{"compound": "Ba2F6Pt", "space_group": "Cmce", "method": "DFT (r2SCAN)", "wavenumber of the most intense infrared band [1/cm]": 266, "I_IR of the strongest band [km/mol]": 316, "total integrated IR intensity [km/mol]": 1842, "highest infrared-active longitudinal optical mode frequency [1/cm]": 564}
{"compound": "AgBO4Zn2", "space_group": "I-42m", "method": "DFT (r2SCAN)", "wavenumber of the most intense infrared band [1/cm]": 869, "I_IR of the strongest band [km/mol]": 2425, "total integrated IR intensity [km/mol]": 5474, "highest infrared-active longitudinal optical mode frequency [1/cm]": 972}
{"compound": "BaCaN4Ti2", "space_group": "P4mm", "method": "DFT (r2SCAN)", "wavenumber of the most intense infrared band [1/cm]": 411, "I_IR of the strongest band [km/mol]": 10075, "total integrated IR intensity [km/mol]": 15353, "highest infrared-active longitudinal optical mode frequency [1/cm]": 862}
{"compound": "O4SSiY2", "space_group": "Pbcm", "method": "DFT (r2SCAN)", "wavenumber of the most intense infrared band [1/cm]": 957, "I_IR of the strongest band [km/mol]": 922, "total integrated IR intensity [km/mol]": 6328, "highest infrared-active longitudinal optical mode frequency [1/cm]": 1017}
{"compound": "O2Pr2S", "space_group": "P-3m1", "method": "DFT (r2SCAN)", "wavenumber of the most intense infrared band [1/cm]": 344, "I_IR of the strongest band [km/mol]": 1931, "total integrated IR intensity [km/mol]": 3922, "highest infrared-active longitudinal optical mode frequency [1/cm]": 527}
{"compound": "GaO4Sb", "space_group": "I41md", "method": "DFT (r2SCAN)", "wavenumber of the most intense infrared band [1/cm]": 470, "I_IR of the strongest band [km/mol]": 1185, "total integrated IR intensity [km/mol]": 4537, "highest infrared-active longitudinal optical mode frequency [1/cm]": 779}
{"compound": "Sr2BiFeO6", "space_group": "P21/c", "method": "r2SCAN+U and HSE06", "wavenumber of the most intense infrared band [1/cm]": 524, "I_IR of the strongest band [km/mol]": 1034, "total integrated IR intensity [km/mol]": 9366, "highest infrared-active longitudinal optical mode frequency [1/cm]": 648}
{"compound": "FeGd3O6", "space_group": "Cmc21", "method": "r2SCAN+U and HSE06", "wavenumber of the most intense infrared band [1/cm]": 301, "I_IR of the strongest band [km/mol]": 1272, "total integrated IR intensity [km/mol]": 7818, "highest infrared-active longitudinal optical mode frequency [1/cm]": 671}